Calculated properties

According to RPBE, the (10-10) surface of eta-MgZn2 in P63/mmc has an adsorption energy of intact H2O (RPBE) of -0.49 eV.